Calculated properties

Within MACE-MPA-0 (machine-learned potential), Zn₂SiO₄ (zinc silicate) (space group No. 65) is found to have a cell volume of 140.8 Å³ and a number of formula units Z of 2. TaNi5 (space group P-62m) was studied in hybrid DFT (HSE06), where its cell volume (6 atoms) equals 68.80 Å³.